Simulation summary

Within r2SCAN+rVV10, AgBiP2S6 [P-1] is found to have an elastic stiffness constant C11 of 78.4 GPa, an elastic stiffness constant C12 of 14.7 GPa, an elastic stiffness constant C13 of 20.0 GPa, an elastic stiffness constant C22 of 48.3 GPa, an elastic stiffness constant C23 of 18.1 GPa and an elastic stiffness constant C33 of 51.6 GPa.

In2OTi6 [C2/m] was studied in DFT (r2SCAN), where its density ρ equals 6.03 g/cc, its energy above the convex hull of competing phases equals -27 meV atom⁻¹, its cohesive energy per atom equals 4.81 eV/atom and its electronic DOS g(E_F) equals 0.47 per eV per atom.

A neutral Sb antisite on the Ag site (Sb_Ag) in Ag2Cs3KSb2 [Pm] (32-atom cell, chemical potentials of the pure elements) was studied in DFT (r2SCAN), where its E_f equals 0.20 eV.

Within hybrid DFT (HSE06), Sr2NbN3 [C2/c] is found to have a theoretical bandgap energy of 1.97 eV.